Formula & Space group & System & Method & Remark & Result \\
\hline
TiAu2Al & Fm-3m & Ag substituting for Au, 1 in 16 & r2SCAN+rVV10+SOC & - & density of states within about 0.4 eV of the Fermi level 0.520 states/eV per atom \\
FrRb₂Au₃Sb₂ & R-3m, #166 & - & r2SCAN+rVV10 & - & field gradient Vzz (Fr) -10.4 ×10²¹ V/m²; field gradient's asymmetry (Fr) 0.00; field gradient Vzz (Rb) 3.08 ×10²¹ V/m²; field gradient's asymmetry (Rb) 0.00; quadrupole coupling size (Rb) 9.95 MHz; highest NQR line (Rb) 4.97 MHz \\
LuBiO₃ & C2/c, #15 & O-site vacancy (V_O), crystallographic site 8f, atomic coordinates (0.15, 0.04, 0.83) & r2SCAN with HSE06 band edges & further charges may be stable & zero phonon line (hole capture at charge 0) 2.78 eV; relaxation energy (hole capture at charge 0) 0.98 eV; mean phonon energy (hole capture at charge 0) 35 meV; lower bound on the Huang Rhys factor (hole capture at charge 0) 28.0; classical barrier to nonradiative capture (hole capture at charge 0) 0.82 eV; emission peak if radiative (hole capture at charge 0) 1.80 eV \\
BaNi2Sn2O7 & I4/mmm & - & r2SCAN+U & - & nearest neighbours (Sn–O) 2.02 Å; nearest neighbours (Ni–O) 2.08 Å; nearest neighbours (Ba–O) 2.94 Å \\
Cd2TeSe & I-42d & interstitial Se & r2SCAN+rVV10 with HSE06 band edges & further charges may be stable & zero phonon line (electron capture at charge +2) 1.21 eV; relaxation energy (electron capture at charge +2) 0.60 eV; emission peak if radiative (electron capture at charge +2) 0.60 eV; emission width at 300 K (electron capture at charge +2) 0.42 eV \\
ZnSc₄N₃ & P6₃/mmc, #194 & - & DFT-r2SCAN & - & width of the clear window above the lowest plasmon 0.00 eV; width of the hyperbolic range of photon energy 0.00 eV; chroma C* 5; lightness L* 55; redness a* 0.00; yellowness b* -5 \\
TiSi2O6 & C2/c & temperature: 300, mass of: Si, mass: 72.6 & Boltzmann equation in r2SCAN, with Si's mass set to 72.6 & - & mean lattice thermal conductivity at 300 K by the Boltzmann equation in r2SCAN, with one element's mass changed 9.92 W/(m K); lattice thermal conductivity in its best direction at 300 K by the Boltzmann equation in r2SCAN, with one element's mass changed 13.54 W/(m K); lattice thermal conductivity in its worst direction at 300 K by the Boltzmann equation in r2SCAN, with one element's mass changed 8.10 W/(m K); ratio of the best direction's lattice thermal conductivity to the worst's at 300 K by the Boltzmann equation in r2SCAN, with one element's mass changed 1.67; mean lattice thermal conductivity with one isotope of each element at 300 K by the Boltzmann equation in r2SCAN, with one element's mass changed 9.98 W/(m K); mean width of the phonons, as a share of their frequency, at 300 K by the Boltzmann equation in r2SCAN, with one element's mass changed 1.30 % \\
InGaZnO₄ & R3m, #160 & +2% strain along the [0001] axis, no transverse cell relaxation & PET-OMAD-S+D3(BJ) (machine-learned potential) & - & energy relative to the unstrained cell 3.637 meV/atom; uniaxial stress, positive in tension 4.960 GPa \\
Dy₂GeBr₂ & P-3m1, #164 & - & r2SCAN+rVV10 & - & electron density of states mass 1.0 m_e; effective density of conduction states at 300 K 2.6e+19 per cm³; distance to the next conduction band 2.51 eV; hole mass 1.0 m_e; hole density of states mass 2.3 m_e; effective density of valence states at 300 K 8.9e+19 per cm³ \\
SrMoO₄(001) (I4₁/a)/NaCl(100) (Fm-3m) junction & - & - & r2SCAN+rVV10 & - & work of separation 0.61 J/m²; shortest distance across 2.26 Å; interface dipole 0.69 eV \\
Mg₃Cd₃Se₂Te₄ & P3m1, #156 & +0.5% isotropic strain within the (0001) plane & DFT-r2SCAN & - & energy relative to the unstrained cell 0.364 meV/atom; mean in-plane stress, positive in tension 0.361 GPa \\
SrPt2SnAs & P21/m & - & WC+SOC & - & density of states within about 0.2 eV of the Fermi level 0.467 states/eV per atom \\
Ge/Si0.6875Ge0.3125 on Si0.3125Ge0.6875(001) & - & - & HSE06+SOC & - & electron barrier from the first layer into the second -0.463 eV; hole barrier from the first layer into the second 0.537 eV; computed first layer's gap 0.699 eV; computed second layer's gap 0.773 eV \\
MgAgAu2 & I4/mmm & - & DFT-r2SCAN & - & resistivity rise at 300 K 0.34 % per K; resistivity at 77 K 0.92 μΩ cm; resistivity of 8nm wire along best of three axes at 300 K 15 μΩ cm; current weighted mean free path at 300 K 21 nm; Drude lifetime at 300 K 15 fs; electronic thermal conductivity by Wiedemann Franz at 300 K 170 W/(m K) \\
C₁₄H₁₀O₄N₂ & P-1, #2 & - & r2SCAN+rVV10 shifted to the HSE06 gap & - & refractive index at 589 nm (at 30° from a) 1.52; refractive index at 589 nm (at 42° from b) 1.94; refractive index at 589 nm (at 24° from c) 2.56 \\
SrWON₂ & P1, #1 & W-site vacancy (V_W), on the 1a site, fractional coordinates 0.64, 0.62, 0.11 & r2SCAN with HSE06 band edges & further charges may be stable & emission width at 300 K (hole capture at charge -2) 0.34 eV \\
C₁₄H₁₃BrF₄N₂O & P-1, #2 & - & r2SCAN+rVV10 & - & energy above hull 331 meV/atom; cohesive energy 4.79 eV/atom; density 1.82 g/cm³ \\
La₂ZnO₄ & Cmce, #64 & - & r2SCANh & - & computed least direct gap 2.91 eV; computed band gap with spin-orbit coupling 2.91 eV; density 6.92 g/cm³; energy above competing phases 56 meV/atom \\
VBr₃ & P-1, #2 & temp. 300 K & r2SCAN+U+rVV10 & - & lattice thermal conductivity (a) 3.0 W/(m K); lattice thermal conductivity (b) 2.8 W/(m K); lattice thermal conductivity (c) 1.2 W/(m K) \\
NaPd₃Ge₂ & Imma, #74 & - & DFT-r2SCAN & - & volume 18 Å³/atom \\
Cs₃Bi₂Br₉ & P-3m1, #164 & Zr at the Bi position (Zr_Bi) & r2SCAN+rVV10 with HSE06 band edges & further charges may be stable & unpaired electrons (charge +1) 0.00; unpaired electrons (charge 0) 1 \\
C8H24AlGe2P & P-1 & - & r2SCAN+rVV10 & - & energy above hull 81 meV/atom; cohesive energy 3.87 eV/atom; density 1.50 g/cm³ \\
Nb3Te0.5Sb0.5 & Pm-3n & random alloy & DFT-r2SCAN & - & mean nearest neighbour distances (Nb–Te) 2.95 Å; mean nearest neighbour distances (Nb–Sb) 2.95 Å \\
Ti₂GeH & I4/mcm, #140 & - & DFT-r2SCAN & - & volume 12 Å³/atom \\